DFT results

[DFT (r2SCAN)] Mg8B5N10I (No. 74), at T = 600 K: lattice thermal conductivity (kL) = 4.2 W/mK, κL (isotopically pure) = 4.3 W/mK, lattice thermal conductivity including grain-boundary scattering (100 nm grains) = 3.4 W/mK, lattice thermal diffusivity (D_lat) = 1.7 mm²/s, constant-volume heat capacity = 2.41 MJ/(m³ K), heat-capacity-weighted phonon–phonon linewidth in per cent of frequency = 2.3
[DFT (r2SCAN)] SrPdVO5 (No. 2), at T = 300 K: lattice thermal conductivity (kL) = 4.3 W/mK, κL (isotopically pure) = 4.3 W/mK, lattice thermal conductivity including grain-boundary scattering (100 nm grains) = 3.2 W/mK, lattice thermal diffusivity (D_lat) = 1.8 mm²/s, constant-volume heat capacity = 2.35 MJ/(m³ K), heat-capacity-weighted phonon–phonon linewidth in per cent of frequency = 2.5
[DFT (r2SCAN)] MnCr2Se4 (No. 12), at T = 600 K: lattice thermal conductivity (kL) = 2.1 W/mK, κL (isotopically pure) = 2.1 W/mK, lattice thermal conductivity including grain-boundary scattering (100 nm grains) = 1.8 W/mK, lattice thermal diffusivity (D_lat) = 1.0 mm²/s, constant-volume heat capacity = 1.99 MJ/(m³ K), heat-capacity-weighted phonon–phonon linewidth in per cent of frequency = 3.2
[r2SCAN+U+rVV10] vanadium(III) chloride (No. 2), at T = 600 K: lattice thermal conductivity along the a axis = 2.9 W/mK, κL,b = 2.7 W/mK, lattice thermal conductivity along [001] = 1.1 W/mK
[DFT (r2SCAN)] orthorhombic holmium aluminate, at T = 600 K: lattice thermal conductivity (kL) = 5.4 W/mK, κL (isotopically pure) = 5.5 W/mK, lattice thermal conductivity including grain-boundary scattering (100 nm grains) = 4.1 W/mK, lattice thermal diffusivity (D_lat) = 1.4 mm²/s, constant-volume heat capacity = 3.76 MJ/(m³ K), heat-capacity-weighted phonon–phonon linewidth in per cent of frequency = 3.3
[DFT (r2SCAN)] La2O2Se (P63/mmc), at 300 K: lattice thermal conductivity along the a axis = 9.9 W/mK, κL,b = 9.9 W/mK, lattice thermal conductivity along [001] = 6.6 W/mK
[DFT (r2SCAN)] AgMg2WO6 (P1), at 600 K: lattice thermal conductivity (kL) = 2.0 W/mK, κL (isotopically pure) = 2.0 W/mK, lattice thermal conductivity including grain-boundary scattering (100 nm grains) = 1.8 W/mK, lattice thermal diffusivity (D_lat) = 0.60 mm²/s, constant-volume heat capacity = 3.38 MJ/(m³ K), heat-capacity-weighted phonon–phonon linewidth in per cent of frequency = 7.1
[r2SCAN+rVV10] Sr2ZnSbN (No. 11), at T = 300 K: lattice thermal conductivity along the a axis = 2.9 W/mK, κL,b = 4.2 W/mK, lattice thermal conductivity along [001] = 2.1 W/mK
[DFT (r2SCAN)] LiAsO3 (C2/c), at 300 K: lattice thermal conductivity along the a axis = 1.5 W/mK, κL,b = 1.5 W/mK, lattice thermal conductivity along [001] = 2.8 W/mK
[DFT (r2SCAN)] Ca2NI (P63/mmc), at 600 K: lattice thermal conductivity (kL) = 2.0 W/mK, κL (isotopically pure) = 2.0 W/mK, lattice thermal conductivity including grain-boundary scattering (100 nm grains) = 1.7 W/mK, lattice thermal diffusivity (D_lat) = 1.1 mm²/s, constant-volume heat capacity = 1.78 MJ/(m³ K), heat-capacity-weighted phonon–phonon linewidth in per cent of frequency = 7.8
[r2SCAN+rVV10] Sn2S3 (P21/m), at 600 K: κL,b = 2.0 W/mK
[DFT (r2SCAN)] scheelite-type hafnium silicate, at T = 600 K: lattice thermal conductivity along the a axis = 8.4 W/mK, κL,b = 8.4 W/mK, lattice thermal conductivity along [001] = 5.6 W/mK
[r2SCAN+U] CrVO4-type TiPO4 (Cmcm), at 300 K: lattice thermal conductivity along the a axis = 22 W/mK, κL,b = 16 W/mK, lattice thermal conductivity along [001] = 16 W/mK
[DFT (r2SCAN)] β-Li3PO4 (Pmn21), at 600 K: lattice thermal conductivity along the a axis = 7.1 W/mK, κL,b = 5.9 W/mK, lattice thermal conductivity along [001] = 8.8 W/mK
[r2SCAN+U] Cu2InCrO4 (No. 164), at T = 300 K: lattice thermal conductivity (kL) = 32 W/mK, κL (isotopically pure) = 33 W/mK, lattice thermal conductivity including grain-boundary scattering (100 nm grains) = 14 W/mK, lattice thermal diffusivity (D_lat) = 12 mm²/s, constant-volume heat capacity = 2.62 MJ/(m³ K), heat-capacity-weighted phonon–phonon linewidth in per cent of frequency = 0.98
[DFT (r2SCAN)] Al5O3N3 (No. 25), at T = 300 K: lattice thermal conductivity (kL) = 82 W/mK, κL (isotopically pure) = 82 W/mK, lattice thermal conductivity including grain-boundary scattering (100 nm grains) = 37 W/mK, lattice thermal diffusivity (D_lat) = 36 mm²/s, constant-volume heat capacity = 2.27 MJ/(m³ K), heat-capacity-weighted phonon–phonon linewidth in per cent of frequency = 0.31
[r2SCAN+U] CoMnCrO4 (No. 91), at T = 300 K: lattice thermal conductivity (kL) = 16 W/mK, κL (isotopically pure) = 16 W/mK, lattice thermal conductivity including grain-boundary scattering (100 nm grains) = 8.2 W/mK, lattice thermal diffusivity (D_lat) = 5.6 mm²/s, constant-volume heat capacity = 2.95 MJ/(m³ K), heat-capacity-weighted phonon–phonon linewidth in per cent of frequency = 1.4
[r2SCAN+U] CoSbAsO6 (No. 163), at T = 300 K: lattice thermal conductivity along the a axis = 13 W/mK, κL,b = 13 W/mK, lattice thermal conductivity along [001] = 8.1 W/mK
[r2SCAN+U] ramsdellite manganese dioxide, at T = 600 K: lattice thermal conductivity (kL) = 26 W/mK, κL (isotopically pure) = 26 W/mK, lattice thermal conductivity including grain-boundary scattering (100 nm grains) = 18 W/mK, lattice thermal diffusivity (D_lat) = 7.1 mm²/s, constant-volume heat capacity = 3.74 MJ/(m³ K), heat-capacity-weighted phonon–phonon linewidth in per cent of frequency = 1.0
[r2SCAN+U] K2CoF4 (C2/m), at 300 K: lattice thermal conductivity along the a axis = 2.2 W/mK, κL,b = 2.3 W/mK, lattice thermal conductivity along [001] = 1.6 W/mK
[DFT (r2SCAN)] MgGa2SiN4 (No. 121), at T = 600 K: lattice thermal conductivity along the a axis = 37 W/mK, κL,b = 37 W/mK, lattice thermal conductivity along [001] = 33 W/mK
[DFT (r2SCAN)] BaSnTeO6 (No. 149), at T = 600 K: lattice thermal conductivity along the a axis = 3.9 W/mK, κL,b = 3.9 W/mK, lattice thermal conductivity along [001] = 2.0 W/mK
[r2SCAN+rVV10] VS3 (No. 11), at T = 600 K: lattice thermal conductivity (kL) = 3.7 W/mK, κL (isotopically pure) = 3.7 W/mK, lattice thermal conductivity including grain-boundary scattering (100 nm grains) = 2.9 W/mK, lattice thermal diffusivity (D_lat) = 1.6 mm²/s, constant-volume heat capacity = 2.23 MJ/(m³ K), heat-capacity-weighted phonon–phonon linewidth in per cent of frequency = 4.9
[DFT (r2SCAN)] MgCdO2 (Cm), at 300 K: lattice thermal conductivity (kL) = 15 W/mK, κL (isotopically pure) = 15 W/mK, lattice thermal conductivity including grain-boundary scattering (100 nm grains) = 8.5 W/mK, lattice thermal diffusivity (D_lat) = 6.3 mm²/s, constant-volume heat capacity = 2.36 MJ/(m³ K), heat-capacity-weighted phonon–phonon linewidth in per cent of frequency = 0.96